1. Sc3Zr2Co2, (001)-oriented slab, thickness: approx. 15 Å, indexing: ordered cell, substitution: Lu for outermost Sc: HSE work function 2.64 eV
2. hexagonal PrCuIn (P-62m): r²SCAN mean Bader atomic volume of praseodymium 22.3 Å^3, mean Bader atomic volume of copper 20.5 Å^3, mean Bader atomic volume of indium 25.7 Å^3
3. rhombohedral ZnNiF6 (R-3): r2SCAN+U Ni–F nearest-neighbor distance 1.78 Å, Zn–F nearest-neighbor distance 2.00 Å
4. orthorhombic VCrRu (Amm2): r²SCAN (remark: metallic, and in good metals electrons carry most of the heat) ratio of bulk modulus to shear modulus 1.69, longitudinal sound velocity 6.27 km s⁻¹, S-wave velocity V_S 3.61 km s⁻¹, average speed of sound 4.00 km s⁻¹, Debye characteristic temperature 505 K, glass limit of κ_lat 1.3 W/m-K